Computed values

Formula	Symmetry	Case	Functional	Theoretical band gap E_g [eV]
Y₂ZnGeO₆	R3̄, #148	-	QSGW	7.13
YLaO₃	P3̄m1, #164	superlattice, 2/2 stacking	r²SCAN0	6.52
CdMgTe₂	P4̄m2, #115	-1.2% biaxial strain parallel to (001)	PBEsol+D3	1.64
Sr₃BaGe₂	Pmc2₁, #26	-	DFT-HSE06	0.52